Calculated properties

formula  space group  theory  remark  result
Ba4RhAsCl2  P2/m  optB86b-vdW  -  cell volume 272.1 Å³; number of atoms in the cell 8; volume per atom 34.01 Å³
L12 Fe3Pt  Pm-3m  DFT (LDA)  doubtful  cell volume 43.75 Å³; number of atoms in the cell 4
GaAlP2  I-42d  DFT-PBE  -  cell volume 334.1 Å³; number of formula units Z 4
Fr3CuAg2Bi2  C2/m  DFT-PBEsol  -  cell volume (16 atoms) 600.9 Å³; volume per atom 37.56 Å³
SrCu3S4  Cmmm  r2SCAN+D3(BJ)-ATM  -  cell volume (16 atoms) 342.9 Å³
defect chalcopyrite ZnGa2Se4  I-4  DFT-r2SCAN  -  cell volume 338.8 Å³; number of atoms in the cell 14
Rb2NaSmCl6  Fm-3m  DFT-PBEsol  -  cell volume 1214 Å³; number of formula units Z 4
Ho3Al5O12 garnet  -  DFT-r2SCAN  -  cell volume 1712 Å³; number of formula units Z 8
MgAuGa  P-62m  DFT-r2SCAN  -  cell volume (Z = 3) 159.2 Å³; volume per atom 17.69 Å³
LaScFe4  F-43m  PET-OMat-S (machine-learned potential)  -  cell volume 383.2 Å³; number of formula units Z 4; volume per atom 15.97 Å³
ilmenite-type LiNbO3  R-3  PET-OMAD-S (machine-learned potential)  -  cell volume (hexagonal axes) 330.9 Å³; number of atoms in the cell 30; volume per atom 11.03 Å³
Pt5Au3Zn4  P2/m  DFT (LDA)  -  cell volume (24 atoms) 348.7 Å³